Calculated properties

NbAl12 (space group R-3, rhombohedral), (0001)-oriented surface by RPBE → ΔE_N (RPBE) -1.13 eV
MgZn (space group Pmma, orthorhombic) by RPBE (remark: relaxed again to a volume 9% larger than its try's) → ΔE_N (RPBE) 0.11 eV
Fe3Al3Si2 (space group P1, triclinic), (010)-oriented surface by RPBE → ΔE_N (RPBE) -0.89 eV